DFT results

IGZO (P2/m, No. 10), fluorine-nitrogen pair (FO–NO), ordered alloy structure; HSE06; (+3/+1) defect level above the top of the valence band 0.49 eV; (+3/+1) defect level below the bottom of the conduction band 2.49 eV; (+1/0) defect level above the top of the valence band 1.54 eV; (+1/0) defect level below the bottom of the conduction band 1.44 eV
Ge2MgO3 (Pnma, No. 62); AMSET without the carriers' screening of phonons (r2SCAN's bands fitted to HSE06's, with spin-orbit coupling); hole mobility at 600 K (AMSET) 3 cm²/(V s); thermoelectric power from AMSET for 10¹⁹ holes/cm³ at 600 K 409 μV K⁻¹; hole mobility μh at 600 K along the second-highest-mobility axis (AMSET) 2 cm²/(V s); intrinsic hole–polar-phonon scattering rate at 600 K 533.5 per ps
C8H6N4O2 (P2_1/c, No. 14); r2SCAN+rVV10; computed smallest direct gap 3.64 eV
CoKO8Tc2 (P-3, No. 147); r2SCAN+U; net spin moment 0.2 Bohr magnetons per atom